[r2SCAN meta-GGA] hexagonal VAlLa3S7 [No. 173]: pressure coefficient of the band gap dE_g/dP = 21.9 meV/GPa, calculated band-gap deformation potential dE_g/d ln V = -1.28 eV, calculated dE_g^dir/d ln V = -1.32 eV, log-log slope of magnetic moment versus volume = 0.18, bulk modulus of elasticity = 58.4 GPa